Calculated properties

CsSc4GeN3 (space group Cmcm) was studied in r2SCAN, where its total magnetic moment per formula unit equals 0.00 μB.

Na2CdSn (space group P4/nmm) was studied in r2SCAN+rVV10, where its total magnetic moment per formula unit equals 0.00 μB.

Within r2SCANh, rhombohedral Sc15InW16N48 (space group R3) is found to have a total magnetic moment per formula unit of 0.00 μB.

Within r2SCAN+rVV10, tetragonal CO2 (space group P4_2/mnm) is found to have a total magnetic moment per formula unit of 0.00 μB.

monoclinic FeAuBi3 (space group P2_1/m) was studied in r2SCAN (remark: another spin order may be lower), where its total magnetic moment per formula unit equals 2.34 μB.

Within r2SCAN+U, monoclinic KCeP4O12 (space group P2_1) is found to have a total magnetic moment per formula unit of 1.00 μB.

Within r2SCAN+rVV10, orthorhombic Lu2Te3 (space group Cmc2_1) is found to have a total magnetic moment per formula unit of 0.00 μB.

Within r2SCAN, monoclinic Sr2Cu2PuS5 (space group C2/m) is found to have a total magnetic moment per formula unit of 4.0 μB.

tetragonal KIrAs (space group P4/nmm) was studied in r2SCAN, where its total magnetic moment per formula unit equals 0.00 μB.

Within r2SCAN, monoclinic In4GaN5 (space group P2_1) is found to have a total magnetic moment per formula unit of 0.00 μB.

Within PBE, La2CoScO6 (space group P21/c) is found to have a total magnetic moment per formula unit of 0.00 μB.

Within PBE+U, VZr2F11 (space group Ibam) (remark: another spin order may be lower) is found to have a total magnetic moment per formula unit of 2.00 μB.